First-principles data

According to DFT-r2SCAN, PdSc2Si3 in Fmmm, No. 69 has a zz component of the Pd electric-field-gradient tensor in its principal axis system of 5.41 ×10²¹ V/m², an EFG asymmetry parameter η at the Pd site of 0.03, a Pd NQCC (absolute value) of 86.3 MHz and a position of the highest-frequency peak in the palladium NQR spectrum of 25.9 MHz.
At the r²SCAN+rVV10 level, C16H13ClO3 in P-1, No. 2 shows a zz component of the Cl electric-field-gradient tensor in its principal axis system of 34.7 ×10²¹ V/m², an EFG asymmetry parameter η at the Cl site of 0.13, a Cl NQCC (absolute value) of 68.5 MHz and a position of the highest-frequency peak in the chlorine NQR spectrum of 34.4 MHz.
At the r²SCAN+rVV10 level, Ba8Sb3AsI4 in R-3m, No. 166 shows a zz component of the Sb electric-field-gradient tensor in its principal axis system of 4.72 ×10²¹ V/m², an EFG asymmetry parameter η at the Sb site of 0.34, a Sb NQCC (absolute value) of 62.0 MHz, a position of the highest-frequency peak in the antimony NQR spectrum of 18.2 MHz, a zz component of the As electric-field-gradient tensor in its principal axis system of 3.15 ×10²¹ V/m² and an EFG asymmetry parameter η at the As site of 0.00.
According to DFT-r2SCAN, La2Ni3 in Cmce has a zz component of the La electric-field-gradient tensor in its principal axis system of 8.74 ×10²¹ V/m², an EFG asymmetry parameter η at the La site of 0.32, a La NQCC (absolute value) of 43.5 MHz and a position of the highest-frequency peak in the lanthanum NQR spectrum of 9.23 MHz.
According to DFT-r2SCAN, FeMn2V3 in P4/mmm, No. 123 has a zz component of the Mn electric-field-gradient tensor in its principal axis system of 0.11 ×10²¹ V/m², an EFG asymmetry parameter η at the Mn site of 0.00, a Mn NQCC (absolute value) of 0.898 MHz, a position of the highest-frequency peak in the manganese NQR spectrum of 0.269 MHz and a zz component of the Fe electric-field-gradient tensor in its principal axis system of 0.00 ×10²¹ V/m².
At the r²SCAN+rVV10 level, AuYSb in P3m1, No. 156 shows a zz component of the Y electric-field-gradient tensor in its principal axis system of 3.49 ×10²¹ V/m², an EFG asymmetry parameter η at the Y site of 0.00, a zz component of the Sb electric-field-gradient tensor in its principal axis system of -4.00 ×10²¹ V/m², an EFG asymmetry parameter η at the Sb site of 0.00, a Sb NQCC (absolute value) of 52.5 MHz and a position of the highest-frequency peak in the antimony NQR spectrum of 15.8 MHz.
At the r²SCAN+rVV10 level, KTl2AsCl6 in R-3 shows a zz component of the As electric-field-gradient tensor in its principal axis system of -0.197 ×10²¹ V/m², an EFG asymmetry parameter η at the As site of 0.00, an As NQCC (absolute value) of 1.48 MHz, a position of the highest-frequency peak in the arsenic NQR spectrum of 0.740 MHz, a zz component of the Cl electric-field-gradient tensor in its principal axis system of 12.0 ×10²¹ V/m² and an EFG asymmetry parameter η at the Cl site of 0.15.
At the r²SCAN+rVV10 level, NbCoTe2 in Cmce, No. 64 shows a zz component of the Co electric-field-gradient tensor in its principal axis system of -4.61 ×10²¹ V/m², an EFG asymmetry parameter η at the Co site of 0.99, a Co NQCC (absolute value) of 46.9 MHz, a position of the highest-frequency peak in the cobalt NQR spectrum of 8.97 MHz, a zz component of the Nb electric-field-gradient tensor in its principal axis system of 8.59 ×10²¹ V/m² and an EFG asymmetry parameter η at the Nb site of 0.22.
According to r²SCAN+rVV10, CdRbCsCl4 in I4mm, No. 107 has a zz component of the Cs electric-field-gradient tensor in its principal axis system of -2.23 ×10²¹ V/m², an EFG asymmetry parameter η at the Cs site of 0.00, a Cs NQCC (absolute value) of 0.185 MHz, a position of the highest-frequency peak in the cesium NQR spectrum of 0.040 MHz, a zz component of the Rb electric-field-gradient tensor in its principal axis system of -0.76 ×10²¹ V/m² and an EFG asymmetry parameter η at the Rb site of 0.00.
At the r²SCAN+U level, LaNiO3 in Pnma shows a zz component of the La electric-field-gradient tensor in its principal axis system of -7.61 ×10²¹ V/m², an EFG asymmetry parameter η at the La site of 0.52, a La NQCC (absolute value) of 37.9 MHz and a position of the highest-frequency peak in the lanthanum NQR spectrum of 7.89 MHz.
At the r²SCAN+rVV10 level, ThCs2Br4Cl2 in C2/m, No. 12 shows a zz component of the Cl electric-field-gradient tensor in its principal axis system of 0.46 ×10²¹ V/m², an EFG asymmetry parameter η at the Cl site of 0.75, a Cl NQCC (absolute value) of 0.903 MHz and a position of the highest-frequency peak in the chlorine NQR spectrum of 0.492 MHz.
According to DFT-r2SCAN, AgMg5Ca6 in Cmmm, No. 65 has a zz component of the Ag electric-field-gradient tensor in its principal axis system of -1.53 ×10²¹ V/m² and an EFG asymmetry parameter η at the Ag site of 0.88.
At the DFT-r2SCAN level, L12 Tl3Y shows a zz component of the Y electric-field-gradient tensor in its principal axis system of 0.00 ×10²¹ V/m², a zz component of the Tl electric-field-gradient tensor in its principal axis system of 28.7 ×10²¹ V/m² and an EFG asymmetry parameter η at the Tl site of 0.00.
According to r²SCAN+U, NiP3O9 in P212121, No. 19 has a zz component of the Ni electric-field-gradient tensor in its principal axis system of -5.79 ×10²¹ V/m², an EFG asymmetry parameter η at the Ni site of 0.07, a Ni NQCC (absolute value) of 22.7 MHz and a position of the highest-frequency peak in the nickel NQR spectrum of 11.4 MHz.
According to r²SCAN+U, manganese(III) arsenate (MnAsO4) in Cmmm, No. 65 has a zz component of the Mn electric-field-gradient tensor in its principal axis system of -1.47 ×10²¹ V/m², an EFG asymmetry parameter η at the Mn site of 0.15, a Mn NQCC (absolute value) of 11.7 MHz, a position of the highest-frequency peak in the manganese NQR spectrum of 3.51 MHz, a zz component of the As electric-field-gradient tensor in its principal axis system of -3.86 ×10²¹ V/m² and an EFG asymmetry parameter η at the As site of 0.17.
According to r²SCAN+rVV10, Tl5Te2At in I4/mcm, No. 140 has a zz component of the Te electric-field-gradient tensor in its principal axis system of 5.59 ×10²¹ V/m², an EFG asymmetry parameter η at the Te site of 0.09, a zz component of the At electric-field-gradient tensor in its principal axis system of 10.7 ×10²¹ V/m² and an EFG asymmetry parameter η at the At site of 0.00.